Calculated properties

## crystalline Ti3HfN4–a-HfO2 interface, with 4.5 interfacial O atoms per nm²
r2SCAN meta-GGA results
remark: a learned potential made the glass; this method failed its lab check
EWF: 4.792 eV

## Fe3Hf on amorphous HfO2
r2SCAN meta-GGA results
remark: a learned potential made the glass; this method failed a lab check: effective work function on HfO₂
EWF: 3.692 eV

## Tc3La–a-ZrO2 interface
r2SCAN meta-GGA results
remark: a learned potential made the glass; this method failed a lab check: effective work function on HfO₂
EWF: 3.579 eV